Simulation summary

BaMnSn2Br8 (P-1) by r2SCAN+U+rVV10 shifted to the HSE06 gap → n∞ 2.15, ε_inf 4.62, index of refraction at 589 nm 2.25, zero-frequency electronic birefringence Δn(0) 0.074, Δn(589 nm) 0.100, Abbe value 15